Formula, Symmetry, System, Method, Remark, Result
RhLaC₂ (100) surface, "P4₁, tetragonal", Rh₂C₃ termination above La₂C, r²SCAN, -, work function 3.95 eV
AgNi₃Ca₂As₄, "P-4m2, tetragonal", -, r²SCAN, -, shear modulus 37.5 GPa; Young's modulus 99.9 GPa; Poisson ratio 0.33; density 6.37 g/cm³; hydrostatic bulk modulus 99.4 GPa; universal anisotropy index 0.09
Cu₂Rh₃, "R-3m, rhombohedral", -, "r2SCAN, from the Fermi surface", -, mean plasma frequency 6.42 eV
BiMgO₅As, "P-1, triclinic", conduction-band electrons, HSE06+SOC, -, Seebeck coefficient at 900 K (doping 1e+18 per cm³) -748 μV/K; Seebeck coefficient at 900 K (doping 1e+19 per cm³) -550 μV/K; Seebeck coefficient at 900 K (doping 1e+20 per cm³) -352 μV/K; Seebeck coefficient at 900 K (doping 1e+21 per cm³) -155 μV/K
Pt₆FeMo, "P4/mmm, tetragonal", -, r²SCAN, -, resistivity times mean free path along worst axis 20.8 ×10⁻¹⁶ Ω m²
V₂WSiC₄, "P3m1, trigonal", -, HSE06, -, density of states within about 0.2 eV of the Fermi level 0.340 states/eV per atom; shear modulus (Hill average) 82.82 GPa; Young's modulus (Hill average) 222.6 GPa; elastic constant C11 362.0 GPa; elastic constant C12 161.5 GPa; elastic constant C13 175.1 GPa
Y₂Ge₅, "Pmmn, orthorhombic", -, r²SCAN, -, colour CIELAB (L*) 81; colour CIELAB (a*) 1; colour CIELAB (b*) 7; colour CIELAB (C*) 7
Na2Pb3S4, C2/m, -, r2SCAN+rVV10, -, computed band gap 1.61 eV
AlFe₆Ge, "P4/mmm, tetragonal", -, r²SCAN, -, volume 11.5 Å³/atom
Rh₄Y₃Ca, "P4/mmm, tetragonal", -, r²SCAN, -, interband ε2 (0.5 eV) 44; interband ε2 (0.75 eV) 38; interband ε2 (1 eV) 33; interband ε2 (1.25 eV) 19; interband ε2 (1.5 eV) 13; interband ε2 (2 eV) 8.5
MgVC₂O₆, "R-3, rhombohedral", at T = 600 K, r2SCAN+U, -, frequency below which heat is carried (50%) 134 cm-1; frequency below which heat is carried (90%) 260 cm-1
rhombohedral CaCN₂(01-12) grown on rhombohedral Bi₂Te₂Se(0001), -, -, r2SCAN+rVV10 with HSE06 band edges, -, conduction offset (film less substrate) 4.35 eV
AgKO, "I4/mmm, tetragonal", oxygen self-interstitial, r2SCAN with HSE06 band edges, -, transition level above valence band (0/-1) 1.17 eV; transition level below conduction band (0/-1) 1.77 eV
LaPSe, Pnma, -, r2SCAN+rVV10, -, "electrons per atom (filled shells, La 5d) 1.9; electrons per atom (filled shells, La 4f) 0.2; band centre from the valence band top (filled shells, La 4f) -1.65 eV; electrons per atom (filled shells, P 3p) 3.5; electrons per atom (filled shells, Se 4p) 4.6; band centre from the valence band top (filled shells, Se 4p) -2.32 eV"
Ga₂Ag₃Sr, "P6/mmm, hexagonal", -, r²SCAN, "metallic, and in good metals electrons carry most of the heat", electronic thermal conductivity by Wiedemann Franz at 300 K 23 W/(m K); bulk over shear modulus 3.14; longitudinal sound speed 3.61 km/s; transverse sound speed 1.71 km/s; mean sound speed 1.92 km/s; Debye temperature 208 K; minimum lattice thermal conductivity 0.52 W/(m K)
Nb2CoAu, P4/mmm, -, r²SCAN, -, width of hyperbolic range 0.00 eV; mean interband ε2 from 800 to 2500 nm 43